Formula	Symmetry	Method	Energy of mixing from Bi2Sb2S3Se3 and Bi2Sb2S3Te3 in the Cm structure [meV/atom]
Bi2Sb2S3TeSe2	Pm	PBE+D3(BJ)	13.81